Computed values

Calculations on MgNi2O5 (Cmcm, #63) with r2SCAN yield a formation enthalpy of -1.2 eV/atom.

With r2SCAN, we obtain for ordered ScGa4.5Al0.5 (P4/mmm, #123) a formation enthalpy of -0.3 eV/atom.

Calculations on Mo5S2Se4Te4 (P3m1) with rev-vdW-DF2 yield a formation enthalpy of -0.4 eV/atom.

With PET-OMAD-S (machine-learned potential), we obtain for AlHg2CuS4 (I-4, #82) a formation enthalpy of -0.5 eV/atom.